* NaSnP [P63mc]: HSEsol volume 25.0 Å³/atom
* cubic Cs6TeI2 [Fm-3m, cubic]: PBE formation energy -0.85 eV/atom